First-principles data

- CsRbTlBi(010) slab [Imm2, orthorhombic], d_slab = 12.5 Å: DFT (r2SCAN) surface electron affinity (EA) 1.59 eV
- LiRuF6 [R-3], (01-12) surface, ending in F over 2 F, from the bulk band edges: DFT (r2SCAN) surface electron affinity (EA) 7.18 eV
- ordered Cd₀.₅Hg₀.₅Te [P2₁/c, monoclinic], 2D form, 3-layer slab: GAM surface electron affinity (EA) 4.31 eV
- ZnBeSe2 [Pmc21], (110) surface, ending in ZnBeSe2 over ZnBeSe2, from the bulk band edges: hybrid DFT (HSE06) surface electron affinity (EA) 2.74 eV
- Ca2PtO4 [Pbam], (110) surface, ending in Ca over O, from the bulk band edges: DFT (r2SCAN) surface electron affinity (EA) 1.69 eV
- BeCdSi2As4 [I-4], (101) surface, ending in Cd over As, from the bulk band edges: hybrid DFT (HSE06) surface electron affinity (EA) 3.39 eV
- YAuO₂(10-10) slab [P6₃/mmc, hexagonal], d_slab = 6.1 Å: HSE06@PBE surface electron affinity (EA) 2.37 eV
- In2GaAlSe6 [C2/c], (010) surface, 8.2 Å film: HSEsol surface electron affinity (EA) 5.00 eV
- NaY₃SiS₇(11-20) slab [P6₃, hexagonal], half a layer of Na₂Si₂S₂ termination above 2 S, from the bulk band edges: DFT (r2SCAN) surface electron affinity (EA) 3.33 eV
- orthorhombic perovskite yttrium indate(100) slab, d_slab = 5.8 Å: HISS surface electron affinity (EA) 3.04 eV
- CsLiTeCl₆(11-20) slab [P312, trigonal], d_slab = 9.9 Å: WC surface electron affinity (EA) 4.92 eV
- NaLi₂Sb(110) slab [Fm-3m, cubic], d_slab = 21.5 Å: r²SCAN+rVV10 surface electron affinity (EA) 2.63 eV
- InAlAsSb(11-20) slab [P3m1, trigonal], d_slab = 10.8 Å: hybrid DFT (HSE06) surface electron affinity (EA) 3.75 eV
- Ti2Ru3Sb2 [R3m], (11-20) surface, 10.9 Å film: DFT (PBEsol) surface electron affinity (EA) 4.20 eV
- Y₂Ag₃BiS₆(100) slab [C2/m, monoclinic], YAgS₂ termination above YAgS₂, from the bulk band edges: hybrid DFT (HSE06) surface electron affinity (EA) 3.21 eV
- In₂Ga₂PSb₃(11-20) slab [P3m1, trigonal], d_slab = 6.5 Å: r²SCAN+D3(BJ)-ATM surface electron affinity (EA) 4.33 eV